NiCoV4O12 (space group No. 1) by r2SCAN+U => stiffness coefficient c44 30.6 GPa, stiffness coefficient c55 34.8 GPa, stiffness coefficient c66 34.9 GPa, stiffness coefficient c14 0.2 GPa, stiffness coefficient c15 -0.8 GPa, stiffness coefficient c16 1.0 GPa
AlSbO3 (space group No. 148) by r2SCAN+rVV10 => stiffness coefficient c11 233 GPa, stiffness coefficient c12 61.9 GPa, stiffness coefficient c13 11.8 GPa, stiffness coefficient c33 25.6 GPa, stiffness coefficient c44 13.6 GPa, stiffness coefficient c14 2.9 GPa
C3H12BN (space group No. 14) by r2SCAN+rVV10 => stiffness coefficient c46 -1.4 GPa
Hg2CdS3 (space group No. 36) by r2SCAN+rVV10 => stiffness coefficient c11 81.5 GPa, stiffness coefficient c12 55.1 GPa, stiffness coefficient c13 47.6 GPa, stiffness coefficient c22 81.5 GPa, stiffness coefficient c23 47.9 GPa, stiffness coefficient c33 93.4 GPa
C7H7NO6Sr (space group No. 2) by r2SCAN+rVV10 => stiffness coefficient c11 29.7 GPa, stiffness coefficient c12 25.0 GPa, stiffness coefficient c13 17.6 GPa, stiffness coefficient c22 75.8 GPa, stiffness coefficient c23 28.5 GPa, stiffness coefficient c33 82.9 GPa
Ca3Co8B6 (space group No. 69) by r²SCAN => stiffness coefficient c44 120 GPa, stiffness coefficient c55 124 GPa, stiffness coefficient c66 102 GPa
RhVSe4 (space group No. 8) by r2SCAN+rVV10 => stiffness coefficient c46 -17.0 GPa
ZnIn2TiO6 (space group No. 146) by r²SCAN => stiffness coefficient c11 269 GPa, stiffness coefficient c12 129 GPa, stiffness coefficient c13 63.8 GPa, stiffness coefficient c33 171 GPa, stiffness coefficient c44 44.9 GPa, stiffness coefficient c14 22.0 GPa
BaErAgS3 (space group No. 12) by r²SCAN => stiffness coefficient c46 -2.1 GPa
BaSr2PdO5 (space group Immm) by r²SCAN => stiffness coefficient c11 261 GPa, stiffness coefficient c12 41.3 GPa, stiffness coefficient c13 54.1 GPa, stiffness coefficient c22 196 GPa, stiffness coefficient c23 69.2 GPa, stiffness coefficient c33 221 GPa
CaNi4As3 (space group No. 123) by r²SCAN => stiffness coefficient c11 199 GPa, stiffness coefficient c12 67.4 GPa, stiffness coefficient c13 80.6 GPa, stiffness coefficient c33 153 GPa, stiffness coefficient c44 49.4 GPa, stiffness coefficient c66 22.4 GPa
FeRhPd2 (space group No. 99) by r²SCAN => stiffness coefficient c11 280 GPa, stiffness coefficient c12 91.9 GPa, stiffness coefficient c13 179 GPa, stiffness coefficient c33 234 GPa, stiffness coefficient c44 91.9 GPa, stiffness coefficient c66 50.1 GPa
CaMg2P2 (space group P-3m1) by r²SCAN => stiffness coefficient c11 127 GPa, stiffness coefficient c12 40.0 GPa, stiffness coefficient c13 29.0 GPa, stiffness coefficient c33 107 GPa, stiffness coefficient c44 49.6 GPa, stiffness coefficient c14 -1.6 GPa
Rh2MoO6 (space group P42/mnm) by r²SCAN => stiffness coefficient c11 275 GPa, stiffness coefficient c12 259 GPa, stiffness coefficient c13 204 GPa, stiffness coefficient c33 388 GPa, stiffness coefficient c44 101 GPa, stiffness coefficient c66 229 GPa
ordered Ga0.5Al1.5O3 (space group No. 2) by r²SCAN => stiffness coefficient c24 0.0 GPa, stiffness coefficient c25 -3.8 GPa, stiffness coefficient c26 -0.6 GPa, stiffness coefficient c34 -0.3 GPa, stiffness coefficient c35 -2.7 GPa, stiffness coefficient c36 -0.2 GPa
TiTaS3 (space group P21/m) by r²SCAN => stiffness coefficient c44 73.0 GPa, stiffness coefficient c55 55.3 GPa, stiffness coefficient c66 51.0 GPa, stiffness coefficient c15 -0.6 GPa, stiffness coefficient c25 3.8 GPa, stiffness coefficient c35 28.6 GPa
BaBiMgF7 (space group P21/c) by r²SCAN => stiffness coefficient c11 65.5 GPa, stiffness coefficient c12 48.8 GPa, stiffness coefficient c13 30.1 GPa, stiffness coefficient c22 93.5 GPa, stiffness coefficient c23 31.1 GPa, stiffness coefficient c33 89.0 GPa
Mo2Ir2PtB5 (space group No. 44) by r²SCAN => stiffness coefficient c44 145 GPa, stiffness coefficient c55 153 GPa, stiffness coefficient c66 153 GPa
SiO2 (space group Cc) by r²SCAN => stiffness coefficient c44 26.6 GPa, stiffness coefficient c55 35.3 GPa, stiffness coefficient c66 15.7 GPa, stiffness coefficient c15 -1.8 GPa, stiffness coefficient c25 -23.1 GPa, stiffness coefficient c35 -1.6 GPa
Sc2PdSi3 (space group No. 69) by r²SCAN => stiffness coefficient c11 134 GPa, stiffness coefficient c12 52.1 GPa, stiffness coefficient c13 53.9 GPa, stiffness coefficient c22 266 GPa, stiffness coefficient c23 120 GPa, stiffness coefficient c33 265 GPa
Gd2Si2O7 (space group P21/c) by r²SCAN => stiffness coefficient c44 59.5 GPa, stiffness coefficient c55 84.0 GPa, stiffness coefficient c66 78.5 GPa, stiffness coefficient c15 -9.1 GPa, stiffness coefficient c25 -18.9 GPa, stiffness coefficient c35 34.9 GPa
Ca2InGa2 (space group No. 65) by r²SCAN => stiffness coefficient c44 36.8 GPa, stiffness coefficient c55 44.1 GPa, stiffness coefficient c66 43.9 GPa
Nb2W2Mo3 (space group C2/m) by r²SCAN => stiffness coefficient c11 429 GPa, stiffness coefficient c12 159 GPa, stiffness coefficient c13 175 GPa, stiffness coefficient c22 453 GPa, stiffness coefficient c23 159 GPa, stiffness coefficient c33 436 GPa
TmPtSn (space group P-62m) by r²SCAN => stiffness coefficient c11 213 GPa, stiffness coefficient c12 83.9 GPa, stiffness coefficient c13 92.4 GPa, stiffness coefficient c33 169 GPa, stiffness coefficient c44 70.1 GPa
TaPd6Ag (space group No. 123) by r²SCAN => stiffness coefficient c11 231 GPa, stiffness coefficient c12 170 GPa, stiffness coefficient c13 151 GPa, stiffness coefficient c33 231 GPa, stiffness coefficient c44 89.8 GPa, stiffness coefficient c66 103 GPa
RuO(PO4) (space group No. 15) by r²SCAN => stiffness coefficient c11 314 GPa, stiffness coefficient c12 50.1 GPa, stiffness coefficient c13 124 GPa, stiffness coefficient c22 65.9 GPa, stiffness coefficient c23 24.1 GPa, stiffness coefficient c33 285 GPa
TiW2Si6 (space group No. 21) by r²SCAN => stiffness coefficient c11 388 GPa, stiffness coefficient c12 70.2 GPa, stiffness coefficient c13 116 GPa, stiffness coefficient c22 419 GPa, stiffness coefficient c23 100 GPa, stiffness coefficient c33 486 GPa
Cu2HgSnTeSe3 (space group No. 8) by r2SCAN+rVV10 => stiffness coefficient c44 27.2 GPa, stiffness coefficient c55 29.4 GPa, stiffness coefficient c66 12.6 GPa, stiffness coefficient c15 -0.6 GPa, stiffness coefficient c25 -0.3 GPa, stiffness coefficient c35 -0.5 GPa
SmTaO4 (space group C2/c) by r²SCAN => stiffness coefficient c11 273 GPa, stiffness coefficient c12 77.5 GPa, stiffness coefficient c13 137 GPa, stiffness coefficient c22 229 GPa, stiffness coefficient c23 107 GPa, stiffness coefficient c33 291 GPa
MgV2Co3Sb3 (space group No. 9) by r²SCAN => stiffness coefficient c11 246 GPa, stiffness coefficient c12 89.3 GPa, stiffness coefficient c13 95.0 GPa, stiffness coefficient c22 244 GPa, stiffness coefficient c23 97.1 GPa, stiffness coefficient c33 240 GPa
Ca4Co2NiC5 (space group No. 12) by r²SCAN => stiffness coefficient c44 36.9 GPa, stiffness coefficient c55 76.9 GPa, stiffness coefficient c66 19.1 GPa, stiffness coefficient c15 -20.6 GPa, stiffness coefficient c25 7.5 GPa, stiffness coefficient c35 -22.0 GPa
Ni4AlAs3 (space group No. 187) by r²SCAN => stiffness coefficient c11 201 GPa, stiffness coefficient c12 131 GPa, stiffness coefficient c13 115 GPa, stiffness coefficient c33 216 GPa, stiffness coefficient c44 75.2 GPa